{"formula": "RhTe₆Br₃", "sg": "R3̄c, No. 167", "xc": "r2SCAN+rVV10 and r2SCAN", "conduction-band Fröhlich electron–phonon coupling constant": 1.00, "electron polaron binding energy E_p [meV]": 15, "polaron mass for electrons [mₑ]": 0.45, "Frohlich coupling strength for holes": 1.40, "hole-polaron binding energy E_b [meV]": 21, "m* (hole polaron) [mₑ]": 1.1}
{"formula": "Cd₂ZnTe₂Se", "sg": "Cmc2₁, No. 36", "xc": "r2SCAN+rVV10 and r2SCAN", "conduction-band Fröhlich electron–phonon coupling constant": 0.327, "electron polaron binding energy E_p [meV]": 7.5, "polaron mass for electrons [mₑ]": 0.11, "Frohlich coupling strength for holes": 0.727, "hole-polaron binding energy E_b [meV]": 17, "average ħω_LO [meV]": 23}
{"formula": "cubic CsSnBr₃", "xc": "r2SCAN+rVV10 and r2SCAN", "conduction-band Fröhlich electron–phonon coupling constant": 1.70, "electron polaron binding energy E_p [meV]": 34, "polaron mass for electrons [mₑ]": 0.39, "Frohlich coupling strength for holes": 0.714, "hole-polaron binding energy E_b [meV]": 14, "m* (hole polaron) [mₑ]": 0.049}
{"formula": "SrAl₂O₄", "sg": "C2, No. 5", "xc": "r2SCAN meta-GGA", "conduction-band Fröhlich electron–phonon coupling constant": 3.22, "electron polaron binding energy E_p [meV]": 158, "polaron mass for electrons [mₑ]": 0.87, "average ħω_LO [meV]": 47}
{"formula": "NaAs", "sg": "P2₁2₁2₁, No. 19", "xc": "r2SCAN meta-GGA", "conduction-band Fröhlich electron–phonon coupling constant": 0.910, "electron polaron binding energy E_p [meV]": 15, "polaron mass for electrons [mₑ]": 0.41, "Frohlich coupling strength for holes": 1.20, "hole-polaron binding energy E_b [meV]": 20, "m* (hole polaron) [mₑ]": 0.86}
{"formula": "TlSbO3", "sg": "P-31c", "xc": "r2SCAN+rVV10 and r2SCAN", "conduction-band Fröhlich electron–phonon coupling constant": 3.66, "electron polaron binding energy E_p [meV]": 158, "polaron mass for electrons [mₑ]": 4.2, "Frohlich coupling strength for holes": 2.53, "hole-polaron binding energy E_b [meV]": 107, "m* (hole polaron) [mₑ]": 1.3}
{"formula": "Rb₃AlO₃", "sg": "C2/m, No. 12", "xc": "r2SCAN meta-GGA", "conduction-band Fröhlich electron–phonon coupling constant": 3.22, "electron polaron binding energy E_p [meV]": 119, "polaron mass for electrons [mₑ]": 0.79, "average ħω_LO [meV]": 35}
{"formula": "Cu₂MgSiSe₄", "sg": "I4̄2m, No. 121", "xc": "r2SCAN meta-GGA", "conduction-band Fröhlich electron–phonon coupling constant": 0.247, "electron polaron binding energy E_p [meV]": 9.1, "polaron mass for electrons [mₑ]": 0.17, "Frohlich coupling strength for holes": 0.527, "hole-polaron binding energy E_b [meV]": 19, "m* (hole polaron) [mₑ]": 0.87}